crystal; symmetry; theory; result
rhombohedral Mg3ZnGe2O8; R-3m, No. 166; PBEsol; "cell volume (hexagonal axes) 426.2 Å³; number of formula units Z 3; volume per atom 10.15 Å³"
BaHgInF7; P1; HSE06; "cell volume V 152.6 Å³; number of formula units Z 1; volume per atom 15.26 Å³"
tetragonal MgRh3Zn2; P4/mmm, No. 123; r²SCAN; unit cell volume (6 atoms) 82.68 Å³
orthorhombic Ta2Be3; Cmcm, No. 63; r²SCAN; "cell volume V 241.4 Å³; number of atoms in the cell 20"
Ga2GeS; I-42d; HSE06; "cell volume 356.8 Å³; number of atoms in the cell 16"
Al3BC; Pnma; HSEsol; "cell volume 238.2 Å³; number of atoms in the cell 20"
trigonal CuSn3S6; P-3m1, No. 164; r²SCAN; "cell volume V 458.2 Å³; number of atoms in the cell 20"
orthorhombic Co2PtSi6; Immm, No. 71; PW91; unit cell volume (Z = 2) 254.9 Å³
Be2SSe; I-42d; PBEsol; "cell volume 247.9 Å³; number of atoms in the cell 16; volume per atom 15.49 Å³"
naldrettite (Pd2Sb); -; r2SCAN+rVV10; "unit cell volume 415.9 Å³; number of atoms in the cell 24"
Pr2V2O7; Fd-3m; SCAN; unit cell volume (Z = 8) 1060 Å³
As4Se4I3Br; Cm; MACE-MPA-0+D3(BJ) (machine-learned potential); "cell volume (24 atoms) 701.2 Å³; volume per atom 29.22 Å³"
cubic Na2FeO4; Fd-3m, No. 227; r²SCAN; "volume of the conventional unit cell 684.9 Å³; number of atoms in the cell 56; volume per atom 12.23 Å³"
triclinic FeTa3N6; P-1, No. 2; r²SCAN; unit cell volume (Z = 8) 989.6 Å³
orthorhombic Pr2Pt5Cu5; Pmmm, No. 47; r²SCAN; "cell volume V 201.1 Å³; number of formula units Z 1; volume per atom 16.76 Å³"
orthorhombic BeHgZnTe3; Imm2, No. 44; PBEsol+D3; conventional cell volume (Z = 2) 325.3 Å³